Simulation summary

[DFT-r2SCAN] tetragonal BaBiO2Br [I4mm, no. 107]: cell volume V = 228.6 Å³, number of atoms in the cell = 10
[r2SCAN+D4] rhombohedral Sb8Te3 [R-3m, no. 166]: cell volume V (hexagonal axes, 33 atoms) = 1049 Å³
[DFT-r2SCAN] monoclinic Mn2RhS4 [C2/m, no. 12]: cell volume V = 234.9 Å³, number of formula units Z = 2
[PET-OMAD-S (machine-learned potential)] rhombohedral Au5Bi [R32, no. 155]: cell volume V (hexagonal axes) = 336.7 Å³, number of atoms in the cell = 18
[DFT-r2SCAN] monoclinic CaCd2TeO6 [P2_1/c, no. 14]: cell volume V (Z = 2) = 254.6 Å³
[DFT-r2SCAN] orthorhombic Sm3SbO7 [Amm2, no. 38]: cell volume V = 612.0 Å³, number of atoms in the cell = 44
[HSE06+D3(BJ)] orthorhombic WTe2 [Pnma, no. 62] (remark: doubtful: the cell's symmetry or starting geometry may have kept it from a lower structure): cell volume V (12 atoms) = 285.6 Å³
[SOGGA] hexagonal W4GaC2As [P-6m2, no. 187]: cell volume V (8 atoms) = 104.7 Å³